K2ZnCl2F2 (I4/mmm, #139) by r2SCAN+U, scaled to measurement -> r2SCAN+U-derived photon energy of Mn(II) emission 2.15 eV
Mg2CoF6 (R3, #146) by HSE06 -> high-frequency relative permittivity 1.99, n 1.41, double refraction 0.019, reflectance in the transparent region below the gap 0.029, electronic part of the polarisability (α_el) 6.40 Å³ per formula unit
HfWNbC3 (I4mm, #107) by r2SCAN -> theoretical energy band gap 0.0 eV
LaPt2Au3 (P6/mmm, #191) by r2SCAN -> mean atomic volume 20 Å³/atom